DFT results

glassy As-Se-Ge-In (32 at.% Se, 23 at.% Ge and 10 at.% In, balance As) was studied in r2SCAN+rVV10 (remark: a learned potential made the glass; this method failed its lab check; its conductivities tend to be low), where its k<sub>AF</sub> (T = 100 K) equals 0.165 W/m-K, its k<sub>AF</sub> (T = 150 K) equals 0.177 W/m-K, its k<sub>AF</sub> (T = 200 K) equals 0.182 W/m-K, its k<sub>AF</sub> (T = 250 K) equals 0.184 W/m-K, its k<sub>AF</sub> (T = 400 K) equals 0.187 W/m-K and its k<sub>AF</sub> (T = 500 K) equals 0.188 W/m-K.

Within r2SCAN+rVV10, glassy tin zinc gallium oxide (Zn/(Sn+Zn+Ga) = 0.34, Ga/(Sn+Zn+Ga) = 0.28) (remark: a learned potential made the glass; this method failed its lab check; its conductivities tend to be low) is found to have a k<sub>AF</sub> (T = 600 K) of 0.941 W/m-K.

Within r2SCAN+rVV10, glassy Sb-Se-As (33 at.% Se and 21 at.% As, balance Sb) (remark: a learned potential made the glass; this method failed its lab check; its conductivities tend to be low) is found to have a k<sub>AF</sub> (T = 100 K) of 0.155 W/m-K, a k<sub>AF</sub> (T = 150 K) of 0.163 W/m-K, a k<sub>AF</sub> (T = 200 K) of 0.166 W/m-K, a k<sub>AF</sub> (T = 250 K) of 0.168 W/m-K, a k<sub>AF</sub> (T = 400 K) of 0.170 W/m-K and a k<sub>AF</sub> (T = 500 K) of 0.170 W/m-K.

glassy HfLaON (29 at.% Hf, 10.2 at.% La, 35.9 at.% O and 24.9 at.% N) was studied in r2SCAN+rVV10 (remark: a learned potential made the glass; this method failed its lab check; its conductivities tend to be low), where its k<sub>AF</sub> (T = 100 K) equals 0.405 W/m-K, its k<sub>AF</sub> (T = 150 K) equals 0.536 W/m-K, its k<sub>AF</sub> (T = 200 K) equals 0.633 W/m-K, its k<sub>AF</sub> (T = 250 K) equals 0.704 W/m-K, its k<sub>AF</sub> (T = 400 K) equals 0.815 W/m-K and its k<sub>AF</sub> (T = 500 K) equals 0.849 W/m-K.

Within r2SCAN+rVV10, amorphous Al30Si30Mg26P14 oxide (remark: a learned potential made the glass; this method failed its lab check; its conductivities tend to be low) is found to have a k<sub>AF</sub> (T = 100 K) of 0.468 W/m-K, a k<sub>AF</sub> (T = 150 K) of 0.675 W/m-K, a k<sub>AF</sub> (T = 200 K) of 0.821 W/m-K, a k<sub>AF</sub> (T = 250 K) of 0.924 W/m-K, a k<sub>AF</sub> (T = 400 K) of 1.10 W/m-K and a k<sub>AF</sub> (T = 500 K) of 1.15 W/m-K.

Within r2SCAN+rVV10, amorphous Sb8Te82Se10 (remark: a learned potential made the glass; this method failed its lab check; its conductivities tend to be low) is found to have a k<sub>AF</sub> (T = 600 K) of 0.151 W/m-K.

Within r2SCAN+rVV10, glassy Se-Te-Ge-As (28 at.% Te, 22 at.% Ge and 19 at.% As, balance Se) (remark: a learned potential made the glass; this method failed its lab check; its conductivities tend to be low) is found to have a k<sub>AF</sub> (T = 600 K) of 0.135 W/m-K.

glassy boron calcium aluminum oxide (Ca/(B+Ca+Al) = 0.38, Al/(B+Ca+Al) = 0.06) was studied in r2SCAN+rVV10 (remark: a learned potential made the glass; this method failed its lab check; its conductivities tend to be low), where its k<sub>AF</sub> (T = 100 K) equals 0.441 W/m-K, its k<sub>AF</sub> (T = 150 K) equals 0.579 W/m-K, its k<sub>AF</sub> (T = 200 K) equals 0.660 W/m-K, its k<sub>AF</sub> (T = 250 K) equals 0.713 W/m-K, its k<sub>AF</sub> (T = 400 K) equals 0.802 W/m-K and its k<sub>AF</sub> (T = 500 K) equals 0.837 W/m-K.

glassy zirconium hafnium lanthanum titanium oxide (Hf/(Zr+Hf+La+Ti) = 0.25, La/(Zr+Hf+La+Ti) = 0.25, Ti/(Zr+Hf+La+Ti) = 0.15) was studied in r2SCAN+rVV10 (remark: a learned potential made the glass; this method failed its lab check; its conductivities tend to be low), where its k<sub>AF</sub> (T = 100 K) equals 0.408 W/m-K, its k<sub>AF</sub> (T = 150 K) equals 0.570 W/m-K, its k<sub>AF</sub> (T = 200 K) equals 0.689 W/m-K, its k<sub>AF</sub> (T = 250 K) equals 0.773 W/m-K, its k<sub>AF</sub> (T = 400 K) equals 0.906 W/m-K and its k<sub>AF</sub> (T = 500 K) equals 0.946 W/m-K.

glassy Se-Ge-Si (26 at.% Ge and 5 at.% Si, balance Se) was studied in r2SCAN+rVV10 (remark: a learned potential made the glass; this method failed its lab check; its conductivities tend to be low), where its k<sub>AF</sub> (T = 600 K) equals 0.143 W/m-K.

Within r2SCAN+rVV10, amorphous Ge43Si20Se37 (remark: a learned potential made the glass; this method failed its lab check; its conductivities tend to be low) is found to have a k<sub>AF</sub> (T = 600 K) of 0.231 W/m-K.

Within r2SCAN+rVV10, glassy titanium hafnium oxide (Ti<sub>0.73</sub>Hf<sub>0.27</sub>O<sub>2</sub>) (remark: a learned potential made the glass; this method failed its lab check; its conductivities tend to be low) is found to have a k<sub>AF</sub> (T = 600 K) of 1.22 W/m-K.

Within r2SCAN+rVV10, glassy lanthanum hafnium tantalum oxide (Hf/(La+Hf+Ta) = 0.25, Ta/(La+Hf+Ta) = 0.08) (remark: a learned potential made the glass; this method failed its lab check; its conductivities tend to be low) is found to have a k<sub>AF</sub> (T = 100 K) of 0.421 W/m-K, a k<sub>AF</sub> (T = 150 K) of 0.556 W/m-K, a k<sub>AF</sub> (T = 200 K) of 0.648 W/m-K, a k<sub>AF</sub> (T = 250 K) of 0.709 W/m-K, a k<sub>AF</sub> (T = 400 K) of 0.799 W/m-K and a k<sub>AF</sub> (T = 500 K) of 0.825 W/m-K.